BaGe₂As₂ (space group P4₂mc, #105) | r²SCAN, of the electrons alone, at long wavelengths | refractive index: 3.518 | birefringence: 0.231
NaBaP (space group P4/nmm, #129) | r²SCAN, of the electrons alone, at long wavelengths | refractive index: 2.766 | birefringence: 0.126
S₂I₂ (space group C2, #5) | r²SCAN, of the electrons alone, at long wavelengths | refractive index: 2.344 | birefringence: 0.859
BT2 (BaTi₂O₅) (space group C2, #5) | r²SCAN, of the electrons alone | refractive index: 2.210 | birefringence: 0.064
K₃Y(BO₃)₂ (space group Pnnm, #58) | r²SCAN, of the electrons alone, at long wavelengths | refractive index: 1.643 | birefringence: 0.077
BaCO3 (space group R3m) | r²SCAN, of the electrons alone, at long wavelengths | refractive index: 1.667 | birefringence: 0.186 [measured: BaCO3 (aragonite type, Pnma): refractive index = 1.62 (average over the principal directions); BaCO3 (witherite, Pnma): size of the birefringence = 0.148 (at 589 nm, gamma minus alpha)]
WMo₄Te₄Se₆ (space group Cm, #8) | PBEsol, of the electrons alone, at long wavelengths | refractive index: 3.822 | birefringence: 1.336
CdThSe₃ (space group Cmcm, #63) | r²SCAN, of the electrons alone | refractive index: 2.982 | birefringence: 0.150
LiLa₂VO₆ (space group P2₁/c, #14) | r²SCAN, of the electrons alone, at long wavelengths | refractive index: 2.353 | birefringence: 0.020
Na₇Lu₃Ti₂O₁₂ (space group P2, #3) | HSE06, of the electrons alone, at long wavelengths | refractive index: 1.839 | birefringence: 0.204
Li₂ZnAl₂O₅ (space group P2₁, #4) | r²SCAN, of the electrons alone, at long wavelengths | refractive index: 1.706 | birefringence: 0.019
CsTaB₂O₆ (space group Pmn2₁, #31) | r²SCAN, of the electrons alone, at long wavelengths | refractive index: 1.792 | birefringence: 0.022
KNa(IO₃)₂ (space group P2₁/c, #14) | r²SCAN, of the electrons alone, at long wavelengths | refractive index: 1.710 | birefringence: 0.128
Be₂(SO₄)F₂ (space group C2, #5) | r²SCAN, of the electrons alone | refractive index: 1.497 | birefringence: 0.027
Na₂NbVO₆ (space group R3, #146) | PBEsol, of the electrons alone, at long wavelengths | refractive index: 2.104 | birefringence: 0.526
KScTe₂ (space group R3̄m, #166) | r²SCAN, of the electrons alone | refractive index: 2.649 | birefringence: 0.600